[PET-OMAD-S (machine-learned potential)] epsilon-FeSi [P213]: wavenumber of the lowest-lying optical phonon at the Brillouin zone centre (negative if imaginary) = 199.7 cm⁻¹, average linear CTE at 300 K = 7.895 ppm/°C, Gruneisen gamma at 300 K = 1.558, molar heat capacity at constant pressure and 300 K = 42.40 J/(mol K), absolute entropy at 298.15 K = 39.68 J/(mol K); vs experiment: linear thermal expansion coefficient 13 10⁻⁶/K (298 K), heat capacity 11.4 cal/(mol K) (298 K), standard entropy 11 cal/(mol K) (298 K)
[r2SCAN+rVV10] amorphous As–Sb–Se–S (20 at.% As, 22 at.% Sb, 26 at.% Se and 32 at.% S) (remark: a learned potential made the glass): phonon entropy at 300 K = 4.74 k_B per atom, energy of zero-point motion = 29.3 meV per atom
[r2SCAN meta-GGA] Sc2Ba3H2O5 [I4/mmm]: 50 K vibrational entropy = 26 J/(mol K), 100 K vibrational entropy = 82 J/(mol K), 200 K vibrational entropy = 186 J/(mol K), 298 K vibrational entropy = 271 J/(mol K), 600 K vibrational entropy = 452 J/(mol K), 1000 K vibrational entropy = 599 J/(mol K)
[r2SCAN meta-GGA] CrMo14V [P4/mmm]: energy above the ground-state hull = 36 meV per atom, cohesive energy (E_coh) = 5.43 eV atom⁻¹, DOS(E_F) = 0.48 per eV per atom, band-structure Sommerfeld coefficient γ_band = 18.1 mJ/(mol K²), mass density = 9.85 g/cm³
[a learned potential, harmonic, on a structure that the potential relaxed and DFT didn't] VO2F [Cc]: ω_upper/ω_lower of the lowest phonon gap (MLIP, 1 if none) = 1.04, zero-point energy from a machine-learned potential = 75.5 meV per atom, MLIP vibrational entropy S_vib at 298 K = 72.8 J/(mol K)
[r2SCAN meta-GGA] La2InAl3 [Fmmm]: energy above the ground-state hull = 22 meV per atom, cohesive energy (E_coh) = 4.06 eV atom⁻¹, DOS(E_F) = 0.50 per eV per atom, band-structure Sommerfeld coefficient γ_band = 7.08 mJ/(mol K²), mass density = 4.92 g/cm³
[r2SCAN+U] MnCo3O8 [P63mc]: 50 K vibrational entropy = 4 J/(mol K), 100 K vibrational entropy = 22 J/(mol K), 200 K vibrational entropy = 83 J/(mol K), 298 K vibrational entropy = 151 J/(mol K), 600 K vibrational entropy = 319 J/(mol K), 1000 K vibrational entropy = 462 J/(mol K)
[r2SCAN meta-GGA] Zn7Ti3 [C2/m]: energy above the ground-state hull = 70 meV per atom, cohesive energy (E_coh) = 2.63 eV atom⁻¹, DOS(E_F) = 0.44 per eV per atom, band-structure Sommerfeld coefficient γ_band = 10.3 mJ/(mol K²), mass density = 6.79 g/cm³
[PBEsol+DMFT] AgPt2PdO6 [Cmmm], (001)-plane biaxial strain: +2.4%, cell clamped out of plane: electronic heat capacity coefficient = 14.46 mJ/(mol K²)
[r2SCAN meta-GGA] YTa2Ga2 [I4/mmm]: energy above the ground-state hull = 106 meV per atom, cohesive energy (E_coh) = 5.53 eV atom⁻¹, DOS(E_F) = 0.66 per eV per atom, band-structure Sommerfeld coefficient γ_band = 7.70 mJ/(mol K²), mass density = 10 g/cm³, formation energy with SOC = -0.382 eV atom⁻¹
[PBEsol+DMFT] In4Nb2Ca [I4/mmm]: electronic heat capacity coefficient = 14.357 mJ/(mol K²)
[r2SCAN+rVV10] CH3KO4S [P21/c]: 50 K vibrational entropy = 20 J/(mol K), 100 K vibrational entropy = 59 J/(mol K), 200 K vibrational entropy = 121 J/(mol K), 298 K vibrational entropy = 169 J/(mol K), 600 K vibrational entropy = 277 J/(mol K), 1000 K vibrational entropy = 377 J/(mol K)
[r2SCAN meta-GGA] Ta4GeB3 [P63/mmc]: energy above the ground-state hull = 110 meV per atom, cohesive energy (E_coh) = 7.43 eV atom⁻¹, DOS(E_F) = 0.31 per eV per atom, band-structure Sommerfeld coefficient γ_band = 5.84 mJ/(mol K²), mass density = 12.88 g/cm³, formation energy with SOC = -0.646 eV atom⁻¹
[r2SCAN meta-GGA] Ti2S [Pnma]: energy above the ground-state hull = 15 meV per atom, cohesive energy (E_coh) = 5.30 eV atom⁻¹, DOS(E_F) = 0.63 per eV per atom, band-structure Sommerfeld coefficient γ_band = 4.47 mJ/(mol K²), mass density = 4.84 g/cm³; vs experiment: Ti2S (Pnnm): density 4.6 g/cm³
[r2SCAN meta-GGA] Al4PtIr3La2 [P-4m2]: energy above the ground-state hull = 33 meV per atom, cohesive energy (E_coh) = 5.94 eV atom⁻¹, DOS(E_F) = 0.53 per eV per atom, band-structure Sommerfeld coefficient γ_band = 12.6 mJ/(mol K²), mass density = 10.14 g/cm³, formation energy with SOC = -0.995 eV atom⁻¹
[r2SCAN meta-GGA] CuAl in which nickel replaces 2 of 10 copper atoms: volume change on formation from the elements = -0.989 %, formation energy (E_form) = -0.328 eV/atom, E_hull (compound itself excluded from the hull) = 0.0101 eV/atom